Simulation summary

orthorhombic MoTa7 in Cmmm, No. 65, under biaxial strain of -0.8% in the (010) plane; optPBE-vdW; density of states within about 0.2 eV of the Fermi level 1.223 states/eV per atom; energy relative to the unstrained cell 1.812 meV/atom; mean in-plane stress, positive in tension -2.085 GPa
rhombohedral Cd2Pb3Se5 in R-3m, No. 166, same cell size and shape as Pb3Cd2S5; HSE06 hybrid DFT; computed band gap 0.74 eV
tetragonal Al3CaGe in I4mm, No. 107; r2SCAN meta-GGA; interband ε2 (3 eV) 21; interband ε2 (5 eV) 5.4
monoclinic O8OsS2Tl in C2/m, No. 12; r2SCAN meta-GGA; distance to the next valence band of its spin 0.21 eV
orthorhombic IrNiZr in Imma, No. 74; r2SCAN meta-GGA; shear modulus 97 GPa; Young's modulus 254 GPa
tetragonal SbTe4Y5 in I4/m, No. 87; r²SCAN+rVV10; density 6.15 g/cm³; energy above competing phases 15 meV/atom; cohesive energy 5.00 eV/atom; states at Fermi level 0.54 per eV per atom
Cs2MoCl5 in P4/mmm; HSE06 hybrid DFT (remark: not the ground state); lowest optical phonon at the zone centre (negative if imaginary) 40.11 cm⁻¹
K3NaPu2O6 in C2/c; r²SCAN+U; energy above hull 0.0 meV/atom; density 6.10 g/cm³
a-Ge24Ag9Te67; r²SCAN+rVV10 (remark: a learned potential made the glass); density 5.88 g/cm³
orthorhombic CaGd2O4 in Pnma, No. 62; r2SCAN meta-GGA; elastic constant (C11) 109 GPa; elastic constant (C12) 81.6 GPa; elastic constant (C13) 38.5 GPa; elastic constant (C22) 262 GPa; elastic constant (C23) 83.4 GPa; elastic constant (C33) 193 GPa
monoclinic Ga3Hf2Ni in Cm, No. 8; r2SCAN meta-GGA; unscreened plasma energy of free electrons 3.48 eV; least unscreened plasma energy over polarisations 3.04 eV; lowest plasmon 16.25 eV; sunlight absorbed by an opaque piece 47 %; daylight through a 10 nm film 26 %; width of hyperbolic range 0.00 eV
tetragonal BaK2Np2S7 in I4/mmm, No. 139; r²SCAN+rVV10; mean Bader basin volume (K) 23.2 Å³; mean Bader basin volume (Ba) 28.0 Å³; mean Bader basin volume (Np) 17.7 Å³; mean Bader basin volume (S) 33.1 Å³
orthorhombic B4Co2Ti in Immm, No. 71; r2SCAN meta-GGA; elastic constant (C11) 539 GPa; elastic constant (C12) 170 GPa; elastic constant (C13) 144 GPa; elastic constant (C22) 454 GPa; elastic constant (C23) 170 GPa; elastic constant (C33) 640 GPa
Si, O migration by the vacancy mechanism, diamond-cubic, on Si's site, paired with a vacancy of Si, charge 0, unpaired electrons: 2; RPA+ on r²SCAN's orbitals (remark: If the spin changes on the way, to 0 unpaired electrons, the barrier in r2SCAN could be as low as 1.97 eV; If the spin changes on the way, to 0 unpaired electrons, the barrier in HSE06 could be as low as 2.16 eV; In r2SCAN, in the smaller cell, this record's own spin lies at only 1.89 eV at the highest saddle of the path with 0 unpaired electrons; The program warned of lost_moment; this method missed its lab check); migration barrier (in all three dimensions) 2.26 eV
monoclinic BeCaO5Os in C2/c, No. 15; r2SCAN meta-GGA; quadrupole coupling size (Be) 0.222 MHz; highest NQR line (Be) 0.121 MHz
tetragonal iridium oxide (110)/orthorhombic platinum dioxide (110) stack; r²SCAN+rVV10 (remark: this method failed a lab check: work of separation); work of separation 3.75 J/m²
monoclinic CsFO7P2Si in P21, No. 4, fluorine vacancy (V_F); r²SCAN with HSE06 band edges; zero phonon line (hole capture at charge 0) 4.90 eV; relaxation energy (hole capture at charge 0) 2.35 eV; mean phonon energy (hole capture at charge 0) 76 meV; classical barrier to nonradiative capture (hole capture at charge 0) 0.70 eV; emission peak if radiative (hole capture at charge 0) 2.56 eV; emission width at 300 K (hole capture at charge 0) 1.05 eV
cubic AlNi2O4 in Fd-3m, No. 227; HSE06 hybrid DFT; sizes of the largest moments within atomic spheres (Ni) 1.49 μB
rhombohedral B2O2S in R32, No. 155; diffusion Monte Carlo on cohesion (with LDA's fixed nodes); cohesive energy by diffusion Monte Carlo 5.97 eV per atom
monoclinic Br6IrK2 in C2/m, No. 12, (001) facet, 5.9 Å thick film; DFT-LDA; work function 5.77 eV
rhombohedral InMg6Sn12 in R-3, No. 148; r2SCAN meta-GGA; electrons per atom (filled shells, In 5s) 1.4; band centre from the Fermi level (filled shells, In 5s) -5.43 eV; electrons per atom (filled shells, In 5p) 2.4; band centre from the Fermi level (filled shells, In 5p) -4.35 eV; electrons per atom (filled shells, Sn 5s) 1.7; band centre from the Fermi level (filled shells, Sn 5s) -6.78 eV
orthorhombic Mn2Sn7Sr3 in Cmmm, No. 65; r2SCAN meta-GGA; electrons per atom (filled shells, Mn 3d) 5.6; band centre from the Fermi level (filled shells, Mn 3d) -3.25 eV; electrons per atom (filled shells, Sn 5s) 1.6; band centre from the Fermi level (filled shells, Sn 5s) -7.25 eV; electrons per atom (filled shells, Sn 5p) 3.1; band centre from the Fermi level (filled shells, Sn 5p) -2.45 eV
orthorhombic Al9Ga4Sc11 in Cmmm, No. 65; r2SCAN meta-GGA; mean Bader basin volume (Sc) 12.5 Å³; mean Bader basin volume (Ga) 25.3 Å³; mean Bader basin volume (Al) 23.9 Å³
Zr2AgZn2 in P4/mbm; r2SCAN meta-GGA; permittivity at 633 nm (ε1) -3.9; permittivity at 633 nm (ε2) 20
amorphous zirconia/Ir3Os interface; r²SCAN with HSE06 band edges (remark: a learned potential made the glass; doubtful); hole barrier 3.116 eV
cubic Ba2CeO6Ru in Fm-3m, No. 225; DFT (PBEsol) (remark: doubtful: differences from other cells or methods may come from unequal k-meshes, smearings or other settings); largest spin moment on one atom 1.042 μB
orthorhombic La4O4S2Se in Amm2, No. 38; r2SCAN meta-GGA (remark: signs depend on the cell's orientation); second-harmonic coefficient (d31) -10.1 pm/V; second-harmonic coefficient (d33) -3.01 pm/V; second-harmonic coefficient (d32) 0.34 pm/V
orthorhombic Al6Mn; r2SCAN meta-GGA; thermal pressure at 300 K (a) 4.1 MPa/K; thermal pressure at 300 K (b) 4.8 MPa/K; thermal pressure at 300 K (c) 3.9 MPa/K
pyrite-type GeN2 in Pa-3, No. 205, temp. 300 K; r2SCAN meta-GGA; cubic forces at classical thermal displacements percent of harmonic 9; four phonon percent of heat carrying phonons scattering 2; tunnelling percent of conductivity 0.00
tetragonal FGd4Na5O16Si4 in I-4, No. 82; r²SCAN and HSE06; elastic constant (C11) 170 GPa; elastic constant (C12) 83.6 GPa; elastic constant (C13) 74.1 GPa; elastic constant (C33) 200 GPa; elastic constant (C44) 52.5 GPa; elastic constant (C66) 44.6 GPa
monoclinic As2In3P in Pm, No. 6, 44% unlike-species pairs, Pm ordering; DFT (PBEsol); shear modulus (Hill average) 26.99 GPa; Young's modulus (Hill average) 70.15 GPa; Poisson's ratio (Hill average) 0.300; Vickers hardness (empirical estimate) 4.076 GPa; longitudinal speed of sound in a polycrystal 4.205 km/s; transverse speed of sound in a polycrystal 2.249 km/s
tetragonal OsPtSb2Zr2 in I-42d, No. 122; r²SCAN shifted to the HSE06 gap; refractive index at 589 nm (across c) 4.99; refractive index at 589 nm (along c) 4.93